1. Mn3Si (Pm-3m), on the lattice of Mn3Ge: r²SCAN elastic constant C12 66.30 GPa, elastic constant C44 102.9 GPa, largest spin moment on one atom 3.191 μB, Poisson's ratio (Hill average) 0.193, longitudinal speed of sound in a polycrystal 5.828 km/s, transverse speed of sound in a polycrystal 3.594 km/s; vs experiment: unstrained Mn3Si (D0_3, Fm-3m): ordered moment 0.19 μB (for Mn, 4.2 K, B/D sites)
2. Hf2CrRh (P4/mmm, No. 123): GGA-PBEsol elastic constant C12 138.3 GPa, elastic constant C13 119.6 GPa, elastic constant C33 293.6 GPa, elastic constant C44 73.17 GPa, largest spin moment on one atom 1.007 μB, Poisson's ratio (Hill average) 0.317
3. Ni2AuAg (Fm-3m, No. 225): DFT-LDA elastic constant C12 193.1 GPa, elastic constant C44 116.5 GPa, largest spin moment on one atom 0.109 μB, Poisson's ratio (Hill average) 0.391